First-principles data

Within r²SCAN with HSE06 band edges, a selenium-on-aluminum antisite in dialuminum triselenide (Al₂Se₃) (space group Cc) (4a site (0, 0.07, 0), most favorable growth conditions for the defect) (remark: further charges may be stable) is found to have a formation energy with Fermi level in mid gap of 0.86 eV.
Cl₆HgPdRb₂ (space group I4/mmm) was studied in r²SCAN+rVV10, where its electrons per atom (filled shells, Rb 4p) equals 6.0, its band centre from the valence band top (filled shells, Rb 4p) equals -10.21 eV, its electrons per atom (filled shells, Hg 5d) equals 9.9, its band centre from the valence band top (filled shells, Hg 5d) equals -6.72 eV, its electrons per atom (filled shells, Pd 4d) equals 8.7 and its band centre from the valence band top (filled shells, Pd 4d) equals -2.13 eV.
Within DFT (r2SCAN), K₄O₁₂PbPu₃ (space group Im3̄m) is found to have a calculated band gap of 0.37 eV.
Within DFT (r2SCAN), the nitrogen–vacancy pair moving on the oxygen sublattice in β-gallium sesquioxide (q=-1) is found to have a migration barrier (along [0 1 0]) of 3.91 eV, a top of the highest hop in which the guest moves of 3.65 eV, a upper bound on the migration barrier (within the (0 0 1) plane) of 4.20 eV and a upper bound on the migration barrier (in all three dimensions) of 4.24 eV.
Negative charge carriers (e⁻) in GeP₄SnZn₂ (space group I4̄) was studied in r²SCAN + SOC, where its highest power factor over relaxation time (300 K) equals 22 ×10¹⁰ W/(m K² s), its highest power factor over relaxation time (600 K) equals 70 ×10¹⁰ W/(m K² s) and its highest power factor over relaxation time (900 K) equals 120 ×10¹⁰ W/(m K² s).
Within r²SCAN+rVV10 shifted to the HSE06 gap, Cu₂S₃Ti (space group P2₁/m) is found to have a calculated onset above band gap of 0.05 eV, an onset of direct absorption at 10 per μm of 1.79 eV, a direct absorption at 589 nm of 12 per μm and an efficiency of an ideal solar cell 0.5 μm thick by direct absorption of 30.5 %.
bismuth oxysulphide (Bi₂O₂S) (space group Pnnm) was studied in hybrid DFT (HSE06), where its calculated band gap equals 1.60 eV.
Within DFT (r2SCAN), HfNiRhZn (space group I4̄m2) is found to have a nearest neighbours (Hf–Ni) of 2.68 Å, a nearest neighbours (Hf–Rh) of 2.68 Å and a nearest neighbours (Ni–Zn) of 2.68 Å.
CrO₆Sr₂W (space group P2₁/c) was studied in r²SCAN+U shifted to the HSE06 gap, where its refractive index at 589 nm (perpendicular to the ab plane) equals 1.79, its refractive index at 589 nm (along a) equals 2.08 and its refractive index at 589 nm (along b) equals 2.10.
Within r²SCAN+U, C₂Co₂LiNa₅O₁₄P₂ (space group P1) is found to have a formation energy of -2.13 eV per atom.
Ba₂Cu₂Pd (space group C2/m) was studied in DFT (r2SCAN), where its formation energy equals -0.21 eV per atom.
Within r²SCAN+U+rVV10, Br₆Cl₂In₂Mn (space group C2/m) is found to have an energy above hull of 92 meV/atom and a density of 4.00 g/cm³.
BeF₆Mn₂ (space group Pnma) (double counting: following, bands: r2scan, kelvin: 600) was studied in r²SCAN+DMFT at 600 K, where its magnetic ions' share of the states at the poorer edge of the gap by DMFT, taken as 0 if there is no gap or a wide band sets it equals 89 %.
BaCoO₅Sb (space group C2/c) was studied in r²SCAN+U, where its mean electron effective mass equals 12.00 electron masses.
Within DFT (r2SCAN), AgCuF4 (space group P21/c) (at 300 K) is found to have a frequency below which heat is carried in 100 nm grains (50%) of 58 cm-1 and a frequency below which heat is carried in 100 nm grains (90%) of 199 cm-1.
C₂Fe₂LiNa₅O₁₄P₂ (space group Pm) was studied in r²SCAN+U, where its formation energy equals -2.17 eV per atom.
Within GW (G₀W₀@r²SCAN), Rb₂S₄ScY (space group P3̄m1) (with the lattice vectors of Cs₂YScS₄) is found to have a calculated band gap of 3.83 eV.
Ba₅F₂HfN₄ (space group Amm2) was studied in hybrid DFT (HSE06), where its calculated least direct gap equals 1.78 eV, its calculated band gap with spin-orbit coupling equals 1.74 eV and its calculated least direct gap with spin-orbit coupling equals 1.76 eV.
Er₂Mg₃Ru (space group P4/mmm) was studied in DFT (r2SCAN), where its reflectance (450 nm) equals 65 %, its reflectance (550 nm) equals 66 %, its reflectance (633 nm) equals 68 % and its reflectance (650 nm) equals 68 %.
Bi₂O₆SnSr (space group R3) was studied in LAK (remark: doubtful), where its hole mass (harmonic mean over directions) equals 8.053 m_e.
Yb2Mn12P7 (space group P-6) was studied in DFT (r2SCAN), where its elastic constant (C11) equals 184 GPa, its elastic constant (C12) equals 32.8 GPa, its elastic constant (C13) equals 36.8 GPa, its elastic constant (C33) equals 150 GPa and its elastic constant (C44) equals 78.3 GPa.
Within r²SCAN+rVV10, Cl₁₂PaTl₆ (space group R3̄) is found to have a mean Bader charge (Tl) of 0.78 e, a mean Bader charge (Pa) of 2.66 e and a mean Bader charge (Cl) of -0.61 e.
Within DFT (r2SCAN), NiAs-type iron mononitride (space group P6₃/mmc) is found to have a net magnetic moment of 0.00 μB per atom.
CrNiPt (space group Imm2) was studied in DFT (r2SCAN), where its states at Fermi level with spin-orbit coupling equals 0.90 per eV per atom and its cohesive energy with spin-orbit coupling equals 4.61 eV/atom.